GGA-PBEsol run on KH2OBr3 in No. 7 finished: unit cell volume (Z = 2) = 325.0 Å³, volume per atom = 23.22 Å³
MACE-MPA-0 (machine-learned potential) run on AlSc2InN4 in No. 10 finished: volume of the unit cell = 88.30 Å³, number of formula units Z = 1